Simulation summary

r2SCAN meta-GGA predicts that Zr₃NiAu₂Al₃ (space group P6̄2m) has an electric field gradient (EFG) V_zz at zirconium nuclei of 6.08 ×10²¹ V/m², an asymmetry parameter η of the Zr EFG tensor of 0.98, a Zr quadrupolar coupling constant C_Q (absolute value) of 25.9 MHz, a position of the highest-frequency peak in the zirconium NQR spectrum of 6.86 MHz, an electric field gradient (EFG) V_zz at nickel nuclei of -1.87 ×10²¹ V/m² and an asymmetry parameter η of the Ni EFG tensor of 0.00.

r2SCAN meta-GGA predicts that MgTa2O6 (space group Pmn21) has an electric field gradient (EFG) V_zz at magnesium nuclei of 0.82 ×10²¹ V/m², an asymmetry parameter η of the Mg EFG tensor of 0.46, a Mg quadrupolar coupling constant C_Q (absolute value) of 3.94 MHz, a position of the highest-frequency peak in the magnesium NQR spectrum of 1.14 MHz, an electric field gradient (EFG) V_zz at tantalum nuclei of -8.53 ×10²¹ V/m² and an asymmetry parameter η of the Ta EFG tensor of 0.68.

r2SCAN+rVV10 predicts that Li₂TlAsBr₆ (space group R3̄) has an electric field gradient (EFG) V_zz at lithium nuclei of 0.009 ×10²¹ V/m², an asymmetry parameter η of the Li EFG tensor of 0.00, a Li quadrupolar coupling constant C_Q (absolute value) of 0.0084 MHz, a position of the highest-frequency peak in the lithium NQR spectrum of 0.0042 MHz, an electric field gradient (EFG) V_zz at thallium nuclei of -8.73 ×10²¹ V/m² and an asymmetry parameter η of the Tl EFG tensor of 0.00.

r2SCAN+rVV10 predicts that Ba₂Ca₂P₂Se (space group I4/mmm) has an electric field gradient (EFG) V_zz at barium nuclei of -16.7 ×10²¹ V/m², an asymmetry parameter η of the Ba EFG tensor of 0.00, a Ba quadrupolar coupling constant C_Q (absolute value) of 95.0 MHz, a position of the highest-frequency peak in the barium NQR spectrum of 47.5 MHz, an electric field gradient (EFG) V_zz at calcium nuclei of -5.97 ×10²¹ V/m² and an asymmetry parameter η of the Ca EFG tensor of 0.27.

r2SCAN meta-GGA predicts that TiPt₆Sb (space group P4/mmm) has an electric field gradient (EFG) V_zz at titanium nuclei of -0.44 ×10²¹ V/m², an asymmetry parameter η of the Ti EFG tensor of 0.00, a Ti quadrupolar coupling constant C_Q (absolute value) of 2.65 MHz, a position of the highest-frequency peak in the titanium NQR spectrum of 0.567 MHz, an electric field gradient (EFG) V_zz at antimony nuclei of 2.95 ×10²¹ V/m² and an asymmetry parameter η of the Sb EFG tensor of 0.00.

r2SCAN+rVV10 gives Rb3HIBr (space group C2/m) an electric field gradient (EFG) V_zz at hydrogen nuclei of -0.153 ×10²¹ V/m², an asymmetry parameter η of the H EFG tensor of 0.17, a H quadrupolar coupling constant C_Q (absolute value) of 0.011 MHz, a position of the highest-frequency peak in the hydrogen NQR spectrum of 0.008 MHz, an electric field gradient (EFG) V_zz at iodine nuclei of -1.58 ×10²¹ V/m² and an asymmetry parameter η of the I EFG tensor of 0.15.

r2SCAN meta-GGA predicts that Bi2RuO6 (space group P42/mnm) has an electric field gradient (EFG) V_zz at bismuth nuclei of 12.2 ×10²¹ V/m², an asymmetry parameter η of the Bi EFG tensor of 0.48, a Bi quadrupolar coupling constant C_Q (absolute value) of 124 MHz, a position of the highest-frequency peak in the bismuth NQR spectrum of 20.3 MHz, an electric field gradient (EFG) V_zz at ruthenium nuclei of 2.29 ×10²¹ V/m² and an asymmetry parameter η of the Ru EFG tensor of 0.52.

r2SCAN+U gives ZnMnO₂ (space group I4̄2d) an electric field gradient (EFG) V_zz at zinc nuclei of -0.30 ×10²¹ V/m², an asymmetry parameter η of the Zn EFG tensor of 0.00, a Zn quadrupolar coupling constant C_Q (absolute value) of 0.880 MHz, a position of the highest-frequency peak in the zinc NQR spectrum of 0.264 MHz, an electric field gradient (EFG) V_zz at manganese nuclei of 1.02 ×10²¹ V/m² and an asymmetry parameter η of the Mn EFG tensor of 0.00.

r2SCAN+rVV10 gives Ca3Br5Cl (space group Cmmm) an electric field gradient (EFG) V_zz at chlorine nuclei of -4.82 ×10²¹ V/m², an asymmetry parameter η of the Cl EFG tensor of 0.20, a Cl quadrupolar coupling constant C_Q (absolute value) of 9.52 MHz and a position of the highest-frequency peak in the chlorine NQR spectrum of 4.79 MHz.

r2SCAN meta-GGA gives Zr3CoNiRhAl3 (space group P-6) an electric field gradient (EFG) V_zz at rhodium nuclei of 18.1 ×10²¹ V/m², an asymmetry parameter η of the Rh EFG tensor of 0.00, an electric field gradient (EFG) V_zz at aluminum nuclei of 0.95 ×10²¹ V/m², an asymmetry parameter η of the Al EFG tensor of 0.48, an Al quadrupolar coupling constant C_Q (absolute value) of 3.38 MHz and a position of the highest-frequency peak in the aluminum NQR spectrum of 0.974 MHz.

r2SCAN+rVV10 gives SnBiAs₂ (space group R3̄m) an electric field gradient (EFG) V_zz at tin nuclei of 0.89 ×10²¹ V/m², an asymmetry parameter η of the Sn EFG tensor of 0.00, an electric field gradient (EFG) V_zz at bismuth nuclei of -0.59 ×10²¹ V/m², an asymmetry parameter η of the Bi EFG tensor of 0.00, a Bi quadrupolar coupling constant C_Q (absolute value) of 6.05 MHz and a position of the highest-frequency peak in the bismuth NQR spectrum of 1.01 MHz.

r2SCAN+rVV10 gives C₁₂H₂₄Br₈Fe₂N₂₄Zn (space group P3̄) an electric field gradient (EFG) V_zz at zinc nuclei of 0.55 ×10²¹ V/m², an asymmetry parameter η of the Zn EFG tensor of 0.00, a Zn quadrupolar coupling constant C_Q (absolute value) of 1.63 MHz, a position of the highest-frequency peak in the zinc NQR spectrum of 0.488 MHz, an electric field gradient (EFG) V_zz at iron nuclei of -0.95 ×10²¹ V/m² and an asymmetry parameter η of the Fe EFG tensor of 0.00.